Calculated properties

At the DFT-PBEsol level, Ta2NbCN2 (P-6m2) shows a lowest zone-center optical phonon frequency (negative if imaginary) of 122.9 cm-1, a phonon-limited basal-plane resistivity at 300 K of 14.77 μΩ·cm, a 300 K lattice-scattering resistivity along c of 66.45 μΩ·cm and an electron mean free path (EMFP) at 300 K of 7.420 nm.
According to DFT (LDA), LiIrAl2 (Fm-3m) has a lowest zone-center optical phonon frequency (negative if imaginary) of 212.6 cm-1.
At the DFT-PBEsol level, cristobalite-type boron phosphate shows a lowest zone-center optical phonon frequency (negative if imaginary) of 222.9 cm-1, an isotropic average of the lattice thermal conductivity tensor at 300 K of 48.06 W/m-K, a κph(300 K) perpendicular to the c axis of 50.69 W/m-K and an average lattice thermal conductivity of the isotopically pure crystal at 300 K of 48.27 W/m-K.
At the DFT-PBEsol level, WNbCSi (Pmm2) shows a lowest zone-center optical phonon frequency (negative if imaginary) of 105.2 cm-1.
According to AM05, tetragonal rutile stannic oxide (uniaxial strain ∥ [001]: +0.5%) has a lowest zone-center optical phonon frequency (negative if imaginary) of 60.10 cm-1.
According to PET-OMat-S (machine-learned potential), ordered Nb0.75Ta0.25N (P-6m2) has a lowest zone-center optical phonon frequency (negative if imaginary) of 107.3 cm-1.
At the DFT-PBE level, YInN2 (P-4m2) shows a lowest zone-center optical phonon frequency (negative if imaginary) of 130.8 cm-1.
At the PET-OMat-S (machine-learned potential) level, Al2NP (Pmc21) shows a lowest zone-center optical phonon frequency (negative if imaginary) of 129.3 cm-1.
According to DFT-PBEsol, RhGa3 (Pm-3m) has a lowest zone-center optical phonon frequency (negative if imaginary) of 26.03 cm-1.
At the GFN1-xTB (tight binding) level, gray tin (tin) (uniaxial strain ∥ [111]: -1%) shows a lowest zone-center optical phonon frequency (negative if imaginary) of 215.0 cm-1.
At the PET-OMat-S+D3(BJ) (machine-learned potential) level, Al3Nb3N8 (Pm) shows a lowest zone-center optical phonon frequency (negative if imaginary) of 85.74 cm-1.
According to DFT-PBE, L11 PtCu (R-3m) has a lowest zone-center optical phonon frequency (negative if imaginary) of 100.8 cm-1.